Simulation summary

We ran r²SCAN on InGaAlP3 [P3m1] and found that its cell volume (Z = 1) is 132.7 Å³.